Calculated properties

| Formula | Space group | Theory | Remark | Result |
|---|---|---|---|---|
| In4AsP3S8Se8 | C2 | PET-OMat-S (machine-learned potential) | - | volume of the unit cell 1382 Å³; number of formula units Z 2 |
| InZn2AgSe4 | I-42m | HSE06 | - | cell volume (16 atoms) 409.0 Å³ |
| V3GaFe2O12 | P-1 | r2SCAN+U | - | cell volume V 461.9 Å³; number of atoms in the cell 36; volume per atom 12.83 Å³ |
| MgZnC2N4 | I212121 | r2SCAN | - | unit cell volume 430.1 Å³; number of formula units Z 4 |
| MnPSe3 | R-3 | B3LYP | it relaxed far from the starting structure | cell volume V (hexagonal axes, Z = 6) 1267 Å³ |
| ZrSc2CdO | P4/mmm | LDA | - | volume of the unit cell 82.83 Å³; number of formula units Z 1 |
| infinite-layer CuSrO2 | P4/mmm | r2SCAN | - | cell volume (4 atoms) 52.94 Å³; volume per atom 13.24 Å³ |
| UCe2P3 | P-3m1 | r2SCAN+rVV10 | - | unit cell volume (Z = 1) 147.3 Å³ |
| CuLaOSe | P4/nmm | PBE0 | - | cell volume (8 atoms) 145.8 Å³ |
| ReNpB4 | Cmmm | r2SCAN | - | unit cell volume 250.6 Å³; number of atoms in the cell 24; volume per atom 10.44 Å³ |
| MoReS3Se | P3m1 | PBE+D3(BJ) | - | conventional cell volume 104.9 Å³; number of formula units Z 1 |
| Al2BaB2O7 | R32 | r2SCAN | - | unit-cell volume (hexagonal axes, 36 atoms) 539.9 Å³ |